First-principles data

compound, symmetry, method, result
C₃TiV₂, Immm, r²SCAN, volume of the unit cell (Z = 2) 111.2 Å³
CsO₅SbSr₂, Immm, r²SCAN, cell volume V 298.0 Å³; number of atoms in the cell 18
Cs2Li2TiTe4, C222, LDA, conventional cell volume (Z = 2) 591.9 Å³
I₂Pb₃S₂, C2/m, optB86b-vdW, volume of the unit cell (Z = 2) 479.9 Å³